Computed values

crystal	symmetry	theory	remark	total magnetic moment per formula unit [μB]
K4CrPtF12	R-3m, no. 166	DFT (PBEsol)	another spin order may be lower	2.00
AlAsSe3	C2/m, no. 12	r2SCAN+D4	-	0.00